Simulation summary

ScIn(BO3)2 (R-3, #148), calculated at 300 K; DFT-r2SCAN; median phonon MFP for thermal transport 57 nm; v_median of heat-carrying phonons 3.7 km/s; median lifetime of heat-carrying phonons 13 ps
Cu2TiSn (P63/mmc, #194); DFT-r2SCAN; Im ε_inter at ħω = 0.5 eV 37; Im ε_inter at ħω = 0.75 eV 27; Im ε_inter at ħω = 1 eV 25; Im ε_inter at ħω = 1.25 eV 23; Im ε_inter at ħω = 1.5 eV 22; Im ε_inter at ħω = 2 eV 26